formula, symmetry, case, theory, remark, result
NpU₂N₆, C2/m, -, r²SCAN, -, electron effective mass 1.60 m_e
(010)-oriented Zr₂La₂O₇ surface, C2/m, "top layer La, then 2 O", r²SCAN, -, filled surface states above valence top 0.28 eV; empty surface states below conduction bottom 0.17 eV; tensile surface stress averaged over directions 0.6 N/m
HgGeSe, Pmn2₁, -, r²SCAN and r²SCAN+rVV10, signs depend on the cell's orientation, ions' part of the Pockels coefficient (r33) 7.16 pm/V; ions' part of the Pockels coefficient (r13) 2.45 pm/V; ions' part of the Pockels coefficient (r23) 0.61 pm/V; ions' part of the Pockels coefficient (r42) 0.22 pm/V; ions' part of the Pockels coefficient (r51) -0.30 pm/V
Ga₀.₅In₀.₄₃Zn₀.₀₇O₁.₄₆₅ glass, -, -, r²SCAN+rVV10, a learned potential made the glass, harmonic heat capacity (100 K) 0.186 J/(g K); harmonic heat capacity (150 K) 0.271 J/(g K); harmonic heat capacity (200 K) 0.336 J/(g K); harmonic heat capacity (250 K) 0.385 J/(g K); harmonic heat capacity (300 K) 0.421 J/(g K); harmonic heat capacity (400 K) 0.466 J/(g K)
SbTe₃, Pmmm, -, r²SCAN+rVV10, -, interband ε2 (3 eV) 2.7; interband ε2 (5 eV) 0.78
HfZrO4, Pc, "Si on Hf's site next to a vacancy of Zr, an ordered alloy", PBE0, Si_Hf–v_Zr(0) can rearrange into a lower defect; the host may rearrange around Si_Hf–v_Zr(0); the host may rearrange around Si_Hf–v_Zr(-1); Si_Hf–v_Zr can rearrange into a lower defect, transition level above valence band (0/-1) 1.74 eV
VCa₃N₃, Cmcm, "O_N, site 8g at 0.19 0.62 0.25", r²SCAN with HSE06 band edges, further charges may be stable, zero phonon line (hole capture at charge 0) 1.30 eV; relaxation energy (hole capture at charge 0) 0.50 eV; mean phonon energy (hole capture at charge 0) 66 meV; lower bound on the Huang Rhys factor (hole capture at charge 0) 7.6; classical barrier to nonradiative capture (hole capture at charge 0) 0.32 eV; emission peak if radiative (hole capture at charge 0) 0.80 eV
SnFe₈Ti₃, R3m, -, r²SCAN, -, states at Fermi level with spin-orbit coupling 0.51 per eV per atom
(0001)-oriented Fe₆LiGe₅ surface, R3̄m, -, r²SCAN, -, work function 5.01 eV
Sb(0001) on CaF2(110) (fluorite structure), -, -, r²SCAN+rVV10, this method failed a lab check: a work of adhesion's change between two substrates, work of separation 0.270 J/m²; work of adhesion (at most twice the metal's surface energy) 0.266 J/m²; contact angle 96.5 degrees
Zn₄HgCdO₆, P3m1, -, B1WC, -, computed band gap 0.29 eV
O₇₁.₄₃Ta₂₈.₅₇ glass, -, "Yb_Ta, mean over sites", HSE06, this method failed its lab check; a learned potential made the glass, transition level above valence band (0/-1) 1.82 eV; transition level below conduction band (0/-1) 3.06 eV; transition level above valence band (-1/-2) 1.30 eV; transition level below conduction band (-1/-2) 3.59 eV; transition level above valence band (0/-2) 1.56 eV; transition level below conduction band (0/-2) 3.33 eV